r2SCAN meta-GGA predicts that Rh2SnSb [Pmn21] has a volume of 18.5 Å³ per atom.